First-principles data

## Si5Sn (P3m1)
PET-OMAD-S (machine-learned potential) results
modulus of rigidity (Hill average): 38.18 GPa
Hill-averaged Young's modulus: 98.02 GPa
elastic stiffness coefficient c11: 132.3 GPa
elastic stiffness coefficient c12: 49.16 GPa
elastic stiffness coefficient c13: 42.73 GPa
elastic stiffness coefficient c33: 145.4 GPa

## BeMgGe2Sb4 (I-4)
PBEsol results
modulus of rigidity (Hill average): 24.39 GPa
Hill-averaged Young's modulus: 62.90 GPa
elastic stiffness coefficient c11: 70.89 GPa
elastic stiffness coefficient c12: 38.97 GPa
elastic stiffness coefficient c13: 38.03 GPa
elastic stiffness coefficient c33: 75.88 GPa

## barium antimonide Ba2Sb (Fm-3m)
PET-OMat-S (machine-learned potential) results
modulus of rigidity (Hill average): 11.11 GPa
Hill-averaged Young's modulus: 28.61 GPa
elastic stiffness coefficient c11: 44.13 GPa
elastic stiffness coefficient c12: 11.59 GPa
elastic stiffness coefficient c44: 8.57 GPa
polycrystalline Poisson's ratio ν (Hill average): 0.287

## lanthanum yttrium copper oxide LaYCu2O4 (P-6m2), SL with (m, n) = (2, 2)
SevenNet-l3i5 (machine-learned potential) results
modulus of rigidity (Hill average): 26.71 GPa
Hill-averaged Young's modulus: 73.96 GPa
polycrystalline Poisson's ratio ν (Hill average): 0.385

## Rb3SiH7 (P4/mbm)
PET-MAD-S 1.6 (machine-learned potential) results
modulus of rigidity (Hill average): 8.60 GPa
Hill-averaged Young's modulus: 22.21 GPa
elastic stiffness coefficient c11: 25.84 GPa
elastic stiffness coefficient c12: 16.85 GPa
elastic stiffness coefficient c13: 7.72 GPa
elastic stiffness coefficient c33: 43.44 GPa

## TlCs4I4Cl (I4)
PET-OMat-S (machine-learned potential) results
modulus of rigidity (Hill average): 3.88 GPa
Hill-averaged Young's modulus: 10.14 GPa
elastic stiffness coefficient c11: 18.87 GPa
elastic stiffness coefficient c12: 5.63 GPa
elastic stiffness coefficient c13: 2.88 GPa
elastic stiffness coefficient c33: 17.84 GPa

## lanthanum cadmium silicide LaCdSi (I4_1md)
PET-MAD-S 1.6 (machine-learned potential) results
modulus of rigidity (Hill average): 30.46 GPa
Hill-averaged Young's modulus: 80.04 GPa
elastic stiffness coefficient c11: 103.6 GPa
elastic stiffness coefficient c12: 48.22 GPa
elastic stiffness coefficient c13: 53.27 GPa
elastic stiffness coefficient c33: 134.8 GPa

## yttrium silver sulfide YAgS2 (P2_12_12_1)
PET-OMat-S (machine-learned potential) results
modulus of rigidity (Hill average): 26.09 GPa
Hill-averaged Young's modulus: 68.71 GPa
polycrystalline Poisson's ratio ν (Hill average): 0.317
polycrystalline longitudinal sound velocity: 4.475 km s⁻¹
transverse wave speed c_T in a polycrystalline solid: 2.318 km s⁻¹
Θ_D (elastic): 274.4 K

## La3YBi4 (Cmmm)
MACE-MPA-0 (machine-learned potential) results
modulus of rigidity (Hill average): 29.10 GPa
Hill-averaged Young's modulus: 72.60 GPa
polycrystalline Poisson's ratio ν (Hill average): 0.247
polycrystalline longitudinal sound velocity: 3.339 km s⁻¹
transverse wave speed c_T in a polycrystalline solid: 1.935 km s⁻¹
Θ_D (elastic): 193.9 K

## Mg2C (Fm-3m)
PBEsol results
modulus of rigidity (Hill average): 83.82 GPa
Hill-averaged Young's modulus: 194.7 GPa
elastic stiffness coefficient c11: 286.7 GPa
elastic stiffness coefficient c12: 0.51 GPa
elastic stiffness coefficient c44: 57.69 GPa
polycrystalline Poisson's ratio ν (Hill average): 0.162

## ZnCd6S2Se5 (R3m)
PET-OMat-S (machine-learned potential) results
modulus of rigidity (Hill average): 17.07 GPa
Hill-averaged Young's modulus: 45.76 GPa
elastic stiffness coefficient c11: 74.24 GPa
elastic stiffness coefficient c12: 35.63 GPa
elastic stiffness coefficient c13: 31.97 GPa
elastic stiffness coefficient c33: 83.03 GPa

## MnAl2S2Se2 (P1)
SevenNet-l3i5 (machine-learned potential) results
modulus of rigidity (Hill average): 19.45 GPa
Hill-averaged Young's modulus: 49.86 GPa
polycrystalline Poisson's ratio ν (Hill average): 0.282
polycrystalline longitudinal sound velocity: 4.406 km s⁻¹
transverse wave speed c_T in a polycrystalline solid: 2.428 km s⁻¹
Θ_D (elastic): 280.1 K

## CaAuZn3 (I4mm)
PET-OMAD-S (machine-learned potential) results
modulus of rigidity (Hill average): 17.16 GPa
Hill-averaged Young's modulus: 47.49 GPa
elastic stiffness coefficient c11: 73.05 GPa
elastic stiffness coefficient c12: 58.00 GPa
elastic stiffness coefficient c13: 66.36 GPa
elastic stiffness coefficient c33: 107.7 GPa

## Hg2Zn2SeTe3 (Pmm2)
LDA results
modulus of rigidity (Hill average): 19.34 GPa
Hill-averaged Young's modulus: 51.75 GPa
Γ-point frequency of the computational cell's topmost phonon branch: 189.7 cm-1
polycrystalline Poisson's ratio ν (Hill average): 0.338
polycrystalline longitudinal sound velocity: 3.309 km s⁻¹
transverse wave speed c_T in a polycrystalline solid: 1.637 km s⁻¹

## intermetallic HfAuCuIn (F-43m)
PET-OMat-S (machine-learned potential) results
modulus of rigidity (Hill average): 30.44 GPa
Hill-averaged Young's modulus: 84.34 GPa
elastic stiffness coefficient c11: 140.1 GPa
elastic stiffness coefficient c12: 113.8 GPa
elastic stiffness coefficient c44: 52.80 GPa
polycrystalline Poisson's ratio ν (Hill average): 0.385

## intermetallic Sr2Pd6Sn (C2/m)
PET-OMat-S (machine-learned potential) results
modulus of rigidity (Hill average): 29.17 GPa
Hill-averaged Young's modulus: 78.54 GPa
polycrystalline Poisson's ratio ν (Hill average): 0.346
polycrystalline longitudinal sound velocity: 3.864 km s⁻¹
transverse wave speed c_T in a polycrystalline solid: 1.874 km s⁻¹
Θ_D (elastic): 228.3 K

## Li2PtO3 (C2/m)
PBEsol results
modulus of rigidity (Hill average): 51.15 GPa
Hill-averaged Young's modulus: 133.2 GPa
polycrystalline Poisson's ratio ν (Hill average): 0.302
polycrystalline longitudinal sound velocity: 4.845 km s⁻¹
transverse wave speed c_T in a polycrystalline solid: 2.579 km s⁻¹

## V2SiAs2S2 (P-6m2)
PET-MAD-S 1.6 (machine-learned potential) results
modulus of rigidity (Hill average): 38.29 GPa
Hill-averaged Young's modulus: 101.3 GPa
elastic stiffness coefficient c11: 147.3 GPa
elastic stiffness coefficient c12: 103.5 GPa
elastic stiffness coefficient c13: 48.64 GPa
elastic stiffness coefficient c33: 165.7 GPa

## MgTiIr2 (Fm-3m)
PBEsol results
modulus of rigidity (Hill average): 117.0 GPa
Hill-averaged Young's modulus: 297.3 GPa
elastic stiffness coefficient c11: 352.6 GPa
elastic stiffness coefficient c12: 148.4 GPa
elastic stiffness coefficient c44: 128.1 GPa
polycrystalline Poisson's ratio ν (Hill average): 0.271

## lithium vanadium ruthenium silicide LiVRuSi (F-43m), in the unit cell of LiTaRuSi
PET-OMat-S (machine-learned potential) results
modulus of rigidity (Hill average): 68.32 GPa
Hill-averaged Young's modulus: 170.4 GPa
elastic stiffness coefficient c11: 170.4 GPa
elastic stiffness coefficient c12: 83.25 GPa
elastic stiffness coefficient c44: 92.37 GPa
polycrystalline Poisson's ratio ν (Hill average): 0.247

## Ba2Al7Ge (P-4m2)
PET-OMat-S (machine-learned potential) results
modulus of rigidity (Hill average): 26.14 GPa
Hill-averaged Young's modulus: 66.96 GPa
elastic stiffness coefficient c11: 74.12 GPa
elastic stiffness coefficient c12: 34.97 GPa
elastic stiffness coefficient c13: 38.98 GPa
elastic stiffness coefficient c33: 85.61 GPa

## SrPbBr4 (P4/mmm)
PET-OMAD-S (machine-learned potential) results
modulus of rigidity (Hill average): 11.64 GPa
Hill-averaged Young's modulus: 31.28 GPa
elastic stiffness coefficient c11: 47.86 GPa
elastic stiffness coefficient c12: 34.15 GPa
elastic stiffness coefficient c13: 17.65 GPa
elastic stiffness coefficient c33: 64.82 GPa

## zinc indium tin nitride ZnIn2SnN4 (Pm), in the unit cell of ZnGa2SnN4
PBEsol results
modulus of rigidity (Hill average): 38.55 GPa
Hill-averaged Young's modulus: 110.3 GPa
polycrystalline Poisson's ratio ν (Hill average): 0.430
polycrystalline longitudinal sound velocity: 6.329 km s⁻¹
transverse wave speed c_T in a polycrystalline solid: 2.212 km s⁻¹
Θ_D (elastic): 323.6 K

## AuMnS2 (R-3m)
SevenNet-l3i5 (machine-learned potential) results
modulus of rigidity (Hill average): 32.10 GPa
Hill-averaged Young's modulus: 87.53 GPa
elastic stiffness coefficient c11: 133.4 GPa
elastic stiffness coefficient c12: 81.96 GPa
elastic stiffness coefficient c13: 72.52 GPa
elastic stiffness coefficient c33: 281.6 GPa

## ordered In0.5Ga0.5Sb (Cm)
MACE-MPA-0 (machine-learned potential) results
modulus of rigidity (Hill average): 21.86 GPa
Hill-averaged Young's modulus: 56.34 GPa
polycrystalline Poisson's ratio ν (Hill average): 0.288
theoretical Vickers hardness (H_v, empirical model): 3.302 GPa
polycrystalline longitudinal sound velocity: 3.684 km s⁻¹
transverse wave speed c_T in a polycrystalline solid: 2.009 km s⁻¹

## AlSiO3 (P-31m)
SevenNet-l3i5 (machine-learned potential) results
modulus of rigidity (Hill average): 70.60 GPa
Hill-averaged Young's modulus: 177.1 GPa
elastic stiffness coefficient c11: 328.6 GPa
elastic stiffness coefficient c12: 96.61 GPa
elastic stiffness coefficient c13: 49.39 GPa
elastic stiffness coefficient c33: 140.2 GPa

## Ir7Rh2 (P-31m)
MACE-MPA-0 (machine-learned potential) results
modulus of rigidity (Hill average): 211.1 GPa
Hill-averaged Young's modulus: 540.1 GPa
elastic stiffness coefficient c11: 709.7 GPa
elastic stiffness coefficient c12: 271.4 GPa
elastic stiffness coefficient c13: 244.7 GPa
elastic stiffness coefficient c33: 727.9 GPa

## calcium iron iridium germanide CaFeIrGe2 (F222), F222 ordering
PET-OMat-S (machine-learned potential) results
modulus of rigidity (Hill average): 54.42 GPa
Hill-averaged Young's modulus: 139.0 GPa
Γ-point frequency of the computational cell's topmost phonon branch: 289.3 cm-1
ΔE relative to the I-4m2 configuration: -7.483 meV/atom
polycrystalline Poisson's ratio ν (Hill average): 0.277
polycrystalline longitudinal sound velocity: 4.638 km s⁻¹

## intermetallic Cu3Al (Pm-3m), in the unit cell of Ni3Al
EAM (force field) results
modulus of rigidity (Hill average): 33.13 GPa
Hill-averaged Young's modulus: 86.19 GPa
elastic stiffness coefficient c11: 90.50 GPa
elastic stiffness coefficient c12: 62.94 GPa
elastic stiffness coefficient c44: 58.75 GPa
polycrystalline Poisson's ratio ν (Hill average): 0.301
measured: unstrained Cu3Al (bcc, Im-3m): Young's modulus 81.4 GPa (polycrystal, 873 K)

## intermetallic Mn2Co3Au3 (Pmmm)
MACE-MPA-0 (machine-learned potential) results
modulus of rigidity (Hill average): 60.09 GPa
Hill-averaged Young's modulus: 158.7 GPa
polycrystalline Poisson's ratio ν (Hill average): 0.321
polycrystalline longitudinal sound velocity: 4.248 km s⁻¹
transverse wave speed c_T in a polycrystalline solid: 2.182 km s⁻¹
Θ_D (elastic): 298.8 K

## lanthanum tungsten boride LaWB4 (Cmmm)
PET-OMat-S (machine-learned potential) results
modulus of rigidity (Hill average): 169.1 GPa
Hill-averaged Young's modulus: 394.1 GPa
Γ-point frequency of the computational cell's topmost phonon branch: 839.9 cm-1
polycrystalline Poisson's ratio ν (Hill average): 0.165
polycrystalline longitudinal sound velocity: 6.943 km s⁻¹
transverse wave speed c_T in a polycrystalline solid: 4.396 km s⁻¹

## ordered Zn0.5Cd0.5Te (P-4m2)
MACE-MPA-0 (machine-learned potential) results
modulus of rigidity (Hill average): 15.45 GPa
Hill-averaged Young's modulus: 41.03 GPa
elastic stiffness coefficient c11: 64.53 GPa
elastic stiffness coefficient c12: 18.44 GPa
elastic stiffness coefficient c13: 34.16 GPa
elastic stiffness coefficient c33: 55.64 GPa